DFT (r2SCAN) run on cubic LuNa3F6 [Ia-3] finished: conventional cell volume = 1165 Å³, number of formula units Z = 8, volume per atom = 14.56 Å³